Simulation summary

## Y2O2Te (I4/mmm)
DFT-PBEsol results
volume of the conventional unit cell (10 atoms): 186.1 Å³
volume per atom: 18.61 Å³

## AgZrMg (P4/nmm, No. 129)
DFT-HSE06 results
unit cell volume (6 atoms): 124.1 Å³

## Ru₂HfSrGe₂ (Pmn2₁, No. 31)
PET-OMat-S (machine-learned potential) results
volume of the unit cell (Z = 2): 233.9 Å³
volume per atom: 19.49 Å³

## CaMg8 (I4/mmm)
DFT-r2SCAN results
cell volume V: 439.7 Å³
number of atoms in the cell: 18
volume per atom: 24.43 Å³

## Ga₂Gd (P4₂/mmc, No. 131)
DFT-r2SCAN results
cell volume: 255.4 Å³
number of atoms in the cell: 12

## Sn₄Cu₃Au₄Pd (C2/m, No. 12)
DFT-PBEsol results
volume of the unit cell (24 atoms): 434.2 Å³

## SnHfO₄ (C2/m, No. 12)
HSE06+D3(BJ) results
conventional cell volume (Z = 2): 159.8 Å³

## lithium zirconium nitride (Li₂ZrN₂) (P3̄m1, No. 164)
r2SCAN+rVV10 results
unit cell volume: 50.20 Å³
number of atoms in the cell: 5

## PtPdNi₁₄ (Amm2, No. 38)
DFT-r2SCAN results
unit cell volume: 361.6 Å³
number of atoms in the cell: 32

## marcasite ruthenium diphosphide
DFT-PBE results
conventional cell volume: 88.27 Å³
number of atoms in the cell: 6

## gamma-germanium nitride (Fd3̄m, No. 227)
r2SCAN-L results
unit cell volume: 561.1 Å³
number of formula units Z: 8

## ScHfOs2 (Fm-3m)
DFT-r2SCAN results
volume of the unit cell (16 atoms): 267.0 Å³
volume per atom: 16.69 Å³

## NiPt₆Fe₅ (Cmmm, No. 65)
EAM (force field) results
unit cell volume: 307.2 Å³
number of formula units Z: 2

## LaInS2 (Amm2)
mBEEF results
unit cell volume: 192.1 Å³
number of atoms in the cell: 8
volume per atom: 24.01 Å³

## LaNbO4 (Cmc21)
DFT-PBEsol results
conventional cell volume: 322.5 Å³
number of atoms in the cell: 24
volume per atom: 13.44 Å³

## ScLaSe₂O₂ (Aea2, No. 41)
DFT-HSE06 results
volume of the conventional unit cell: 447.6 Å³
number of atoms in the cell: 24
volume per atom: 18.65 Å³